Task: estimate the LDA result for CsLaSeTe (R3m).
Answer: me* 0.50 m0

Task: estimate the r2SCAN result for Na2In2TeS6 (C2/m).
Answer: me* 0.67 m0